* NiBeSi (Pnma): DFT (r2SCAN) unit cell volume 150.6 Å³, number of formula units Z 4
* Co3Pd9Te8 (C2): DFT (r2SCAN) unit cell volume 836.4 Å³, number of atoms in the cell 40
* LaAlO3 (Cm): MACE-MPA-0 (machine-learned potential) unit cell volume 293.8 Å³, number of atoms in the cell 20
* tetragonal HfTi$_{2}$Zn (P4/mmm): DFT-PBEsol unit cell volume 67.06 Å³, number of formula units Z 1, volume per atom 16.77 Å³